DFT results

[DFT (PBE)] dibarium nitride in R-3m, rhombohedral, pressurized to 0.5 GPa: electronic density of states near the Fermi level (within about 0.2 eV) = 0.630 states/eV per atom, average band velocity magnitude at E_F = 2.817 10⁵ m/s
[r2SCAN+SOC] tetragonal YC2 in I4/mmm, at 12 GPa: electronic density of states near the Fermi level (within about 0.2 eV) = 0.225 states/eV per atom, average band velocity magnitude at E_F = 10.20 10⁵ m/s
[DFT (r2SCAN)] D022 titanium trialuminide: electronic density of states near the Fermi level (within about 0.2 eV) = 0.404 states/eV per atom, average band velocity magnitude at E_F = 4.993 10⁵ m/s
[DFT (r2SCAN)] NiSi, (001) film, about 11 Å thick, with Pd for the outermost Ni: electronic density of states near the Fermi level (within about 0.2 eV) = 0.295 states/eV per atom
[DFT (PBE)] TiIrO4, slab model of the (100) surface, ~10 Å thick ({110} of the parent tetragonal lattice), outermost O replaced by S: electronic density of states near the Fermi level (within about 0.2 eV) = 0.611 states/eV per atom
[DFT (PBEsol)] WTiN in R3m: electronic density of states near the Fermi level (within about 0.2 eV) = 0.552 states/eV per atom, average band velocity magnitude at E_F = 4.062 10⁵ m/s, G_Hill = 88.72 GPa, E_VRH = 240.2 GPa, single-crystal elastic constant C11 = 444.8 GPa, single-crystal elastic constant C12 = 148.0 GPa
[DFT (PBEsol)] AuPd2Sn in P-6m2, hexagonal (remark: doubtful: it relaxed to a cell whose proportions differ from the given one's by over 8%): electronic density of states near the Fermi level (within about 0.2 eV) = 0.368 states/eV per atom, average band velocity magnitude at E_F = 6.304 10⁵ m/s, G_Hill = 26.43 GPa, E_VRH = 74.36 GPa, single-crystal elastic constant C11 = 133.8 GPa, single-crystal elastic constant C12 = 113.7 GPa
[DFT (PBEsol)] white tin (tin): electronic density of states near the Fermi level (within about 0.2 eV) = 0.470 states/eV per atom, average band velocity magnitude at E_F = 12.90 10⁵ m/s, ħω_p (directional average) = 9.151 eV, in-plane Drude plasma frequency = 9.395 eV, free-carrier plasma energy in the c direction = 8.642 eV, ρ × λ (directional average) = 8.158 10⁻¹⁶ Ω m²
[WC] α-titanium, biaxially strained by +0.8% in the (0001) plane: electronic density of states near the Fermi level (within about 0.2 eV) = 1.062 states/eV per atom, average band velocity magnitude at E_F = 2.768 10⁵ m/s, E_strain = 1.418 meV atom⁻¹, average in-plane stress (σ_xx + σ_yy)/2 (tensile > 0) = 1.680 GPa
[DFT (r2SCAN)] rock-salt lanthanum monosulfide, under biaxial strain of -2.4% in the (001) plane, other dimensions fixed: electronic density of states near the Fermi level (within about 0.2 eV) = 0.525 states/eV per atom, average band velocity magnitude at E_F = 7.462 10⁵ m/s, ħω_p (directional average) = 6.041 eV, in-plane Drude plasma frequency = 6.123 eV, free-carrier plasma energy in the c direction = 5.873 eV, ρ × λ (directional average) = 11.07 10⁻¹⁶ Ω m²
[DFT (PBEsol)] HfNb2N3 in I4/mmm, on the lattice of HfZr2N3: electronic density of states near the Fermi level (within about 0.2 eV) = 0.419 states/eV per atom, ħω_p (directional average) = 7.262 eV, in-plane Drude plasma frequency = 8.803 eV, ρ × λ (directional average) = 7.752 10⁻¹⁶ Ω m², ρλ figure of merit for basal-plane transport = 5.401 10⁻¹⁶ Ω m²
[DFT-LDA] CaZn5 in P6/mmm, on the lattice of CaPd5: electronic density of states near the Fermi level (within about 0.2 eV) = 0.363 states/eV per atom
[DFT (PBEsol)] TiAgCuRu in P4mm, tetragonal: electronic density of states near the Fermi level (within about 0.2 eV) = 0.329 states/eV per atom, average band velocity magnitude at E_F = 3.795 10⁵ m/s, G_Hill = 62.75 GPa, E_VRH = 167.7 GPa, single-crystal elastic constant C11 = 226.1 GPa, single-crystal elastic constant C12 = 175.4 GPa
[PW91] (001) W2Mo surface in I4/mmm, tetragonal, 14.2-Å-thick slab: electronic density of states near the Fermi level (within about 0.2 eV) = 0.810 states/eV per atom
[DFT (PBE)] hafnium carbide in Fm-3m, cubic, in the unit cell of TaC: electronic density of states near the Fermi level (within about 0.2 eV) = 0.137 states/eV per atom
[DFT (r2SCAN)] MoVN2 in Pmm2, orthorhombic, in the unit cell of NbVN2: electronic density of states near the Fermi level (within about 0.2 eV) = 0.506 states/eV per atom, average band velocity magnitude at E_F = 3.606 10⁵ m/s
[PBE+D3(BJ)] SrHfTe6 in Amm2, orthorhombic, freestanding sheet, 2 ML: electronic density of states near the Fermi level (within about 0.2 eV) = 0.370 states/eV per atom
[DFT (PBEsol)] CsCl-type RuSi in Pm-3m, (110) surface, 12.4 Å film: electronic density of states near the Fermi level (within about 0.2 eV) = 0.281 states/eV per atom
[optB88-vdW] rhombohedral antimony in R-3m, rhombohedral, biaxially strained by -1% in the (0001) plane (remark: doubtful): electronic density of states near the Fermi level (within about 0.2 eV) = 0.079 states/eV per atom
[rev-vdW-DF2] NaPb in P4/mmm, tetragonal: electronic density of states near the Fermi level (within about 0.2 eV) = 0.472 states/eV per atom, average band velocity magnitude at E_F = 10.04 10⁵ m/s
[DFT (PBE)] CrB-type niobium monoboride, +1% [010] uniaxial strain, lateral dimensions fixed: electronic density of states near the Fermi level (within about 0.2 eV) = 0.245 states/eV per atom, average band velocity magnitude at E_F = 5.846 10⁵ m/s
[revPBE] Pd2CuIn in P-6m2, hexagonal, in the unit cell of Ag2CuIn (remark: doubtful): electronic density of states near the Fermi level (within about 0.2 eV) = 0.497 states/eV per atom
[DFT (PBE)] L10 TiGa: electronic density of states near the Fermi level (within about 0.2 eV) = 0.731 states/eV per atom, average band velocity magnitude at E_F = 4.136 10⁵ m/s, ħω_p (directional average) = 4.867 eV, in-plane Drude plasma frequency = 5.160 eV, free-carrier plasma energy in the c direction = 4.222 eV, ρ × λ (directional average) = 9.608 10⁻¹⁶ Ω m²
[DFT (r2SCAN)] TaNb2N3 in P-6m2, hexagonal (remark: doubtful): electronic density of states near the Fermi level (within about 0.2 eV) = 0.059 states/eV per atom
[PW91] vanadium dihydride in Fm-3m, cubic, in the unit cell of NbH2: electronic density of states near the Fermi level (within about 0.2 eV) = 0.671 states/eV per atom, average band velocity magnitude at E_F = 2.616 10⁵ m/s, maximum local spin moment = 0.000 Bohr magnetons
[DFT (r2SCAN)] YGa2 in P6/mmm, at 1 GPa: electronic density of states near the Fermi level (within about 0.2 eV) = 0.353 states/eV per atom, average band velocity magnitude at E_F = 6.882 10⁵ m/s, ħω_p (directional average) = 4.820 eV, in-plane Drude plasma frequency = 5.081 eV, free-carrier plasma energy in the c direction = 4.250 eV, ρ × λ (directional average) = 15.39 10⁻¹⁶ Ω m²
[DFT (PBE)] rock-salt ScAs in Fm-3m: electronic density of states near the Fermi level (within about 0.2 eV) = 0.135 states/eV per atom, G_Hill = 54.13 GPa, E_VRH = 134.3 GPa, single-crystal elastic constant C11 = 193.6 GPa, single-crystal elastic constant C12 = 32.48 GPa, single-crystal elastic constant C44 = 41.28 GPa
[DFT-LDA] ScTiCu2 in P4/mmm, -2.4% biaxial strain in the (001) plane: electronic density of states near the Fermi level (within about 0.2 eV) = 1.229 states/eV per atom, average band velocity magnitude at E_F = 2.287 10⁵ m/s, spin polarization P close to the Fermi level = 8.19 %, maximum local spin moment = 0.313 Bohr magnetons
[DFT (PBE)] IrRhAl2 in P4/mmm, tetragonal: electronic density of states near the Fermi level (within about 0.2 eV) = 0.307 states/eV per atom, average band velocity magnitude at E_F = 4.350 10⁵ m/s
[DFT (PBEsol)] hcp rhenium in P63/mmc, hexagonal, biaxially strained by +2.4% in the (0001) plane: electronic density of states near the Fermi level (within about 0.2 eV) = 0.921 states/eV per atom, ħω_p (directional average) = 7.210 eV, in-plane Drude plasma frequency = 6.645 eV, free-carrier plasma energy in the c direction = 8.223 eV, ρ × λ (directional average) = 5.935 10⁻¹⁶ Ω m², ρλ figure of merit for basal-plane transport = 6.753 10⁻¹⁶ Ω m²
[DFT (PBEsol)] CoPtNiAl3 in P4mm, on the lattice of IrPtNiAl3: electronic density of states near the Fermi level (within about 0.2 eV) = 0.495 states/eV per atom, spin polarization P close to the Fermi level = 9.22 %, maximum local spin moment = 0.384 Bohr magnetons, ħω_p (directional average) = 5.154 eV, in-plane Drude plasma frequency = 5.265 eV, free-carrier plasma energy in the c direction = 4.925 eV
[DFT (PBE)] C15 ZrMo2 in Fd-3m, cubic, under biaxial strain of +2.4% in the (001) plane, other dimensions fixed: electronic density of states near the Fermi level (within about 0.2 eV) = 0.590 states/eV per atom, E_strain = 25.77 meV atom⁻¹, average in-plane stress (σ_xx + σ_yy)/2 (tensile > 0) = 8.890 GPa